Simulation summary

formula; space group; system; method; remark; result
MnSnF6; R-3; -; r2SCAN+U; -; calculated lowest direct bandgap 3.01 eV
Pmn21 TaIrTe4(001) on I-42d CuInSe2(101); -; -; r2SCAN+rVV10 with HSE06 band edges; this method failed a lab check: a barrier's change between two metals on one substrate; "φ_Bn 0.14 eV; φ_Bp 0.60 eV"
AlSb(110) on a CuAlTe2(110) substrate; -; -; r2SCAN+rVV10 with HSE06 band edges; this method missed its lab check; conduction band offset (film relative to the substrate) -0.18 eV
Hf4Rh3Cu; I4/mmm; -; r2SCAN; metallic, and in good metals electrons carry most of the heat; "bulk-to-shear modulus ratio 3.68; speed of longitudinal sound waves 4.07 km s⁻¹; v_t 1.82 km s⁻¹; average elastic wave velocity v_m 2.05 km s⁻¹; θ_D 237 K; minimum lattice contribution to the thermal conductivity 0.64 W m⁻¹ K⁻¹"
Ag2Al2Te3Se; C2; at 300 kelvin; r2SCAN+rVV10; -; "a-axis lattice thermal conductivity 1.1 W m⁻¹ K⁻¹; phonon thermal conductivity along b 1.1 W m⁻¹ K⁻¹; phonon thermal conductivity parallel to c 1.2 W m⁻¹ K⁻¹"
Im-3m K(110) on C2/c Y2SiO5(20-1); -; -; r2SCAN+rVV10; -; "shortest interfacial contact distance 2.62 angstrom; interface dipole -0.0368 eV"
C12H14ClN4O7Re; P-1; -; r2SCAN+rVV10; -; "V_zz at the Re nucleus -12.4 ×10²¹ V/m²; asymmetry parameter of the electric field gradient at Re 0.31; modulus of the rhenium nuclear quadrupole coupling e²Qq/h 584 MHz; highest Re NQR frequency 172 MHz; V_zz at the Cl nucleus 0.47 ×10²¹ V/m²; asymmetry parameter of the electric field gradient at Cl 0.41"
NiTe4O12; P1; -; r2SCAN+U; -; "elastic tensor component C44 49.7 GPa; elastic tensor component C55 55.4 GPa; elastic tensor component C66 132 GPa; elastic tensor component C14 9.9 GPa; elastic tensor component C15 7.2 GPa; elastic tensor component C16 2.3 GPa"